Computed values

| compound | symmetry | system | functional | RPBE band gap [eV] | measured |
|---|---|---|---|---|---|
| tetragonal Li4SnS4 | I-4, No. 82 | compare: structure | RPBE | 2.63 | Li4SnS4 (orthorhombic, Pnma): band gap 3.54 eV |